Simulation summary

Within r2SCAN+rVV10, KInPu$_2$Cl$_8$ [P2/m] is found to have a unit cell volume of 332.9 Å³ and a number of atoms in the cell of 12.